formula, symmetry, theory, remark, total spin moment per formula unit [μB]
Y2PdBi2, Pn-3m, DFT-PBE, -, 0.00
tetragonal cesium vanadium fluoride (Cs2VF4), I4/mmm, r²SCAN+D3(BJ)-ATM, not the ground state, 3.00
tetragonal MnGa2 intermetallic, P4/mmm, WC, other calculations of this phase find no net moment, 1.43
TbCuSi, P63/mmc, DFT (r2SCAN), 4f moments left out, 0.00
tetragonal calcium ruthenium trioxide, I4/mcm, DFT-PBEsol, -, 0.35
tetragonal Au7ZnAl2 intermetallic, I4/mmm, DFT (r2SCAN), -, 0.00
trigonal titanium oxide (Ti4O), P312, DFT (r2SCAN), -, 0.00
monoclinic strontium copper manganese oxide (SrCuMn2O6), C2/m, DFT-PBE, -, 0.00
tetragonal Ru4ZnAl2Sn intermetallic, P4/mmm, r²SCAN+rVV10, -, 0.00
Ca5CrNi2O8, P4/mmm, DFT-PBEsol, another spin order may be lower, 6.40
VGa3, Pm-3n, DFT-PBEsol, not the ground state; doubtful, 2.22
Heusler InNi2Mn, -, DFT-PBEsol, -, 4.23
Mg2Si, Fm-3m, hybrid DFT (HSE06), -, 0.00
Co3Ni2Ag, P-3m1, DFT-PBE, another spin order may be lower, 6.40
tetragonal ZrZnGa2 intermetallic, P4/mmm, DFT (r2SCAN), -, 0.00
Heusler InZrAu2, Fm-3m, DFT (r2SCAN), -, 0.00